| Compound | Symmetry | Functional | Mean La Bader volume [Å³] | Mean Cu Bader volume [Å³] | Mean Al Bader volume [Å³] |
|---|---|---|---|---|---|
| La5Cu2Al | I4/mcm | r²SCAN | 28.2 | 25.8 | 35.9 |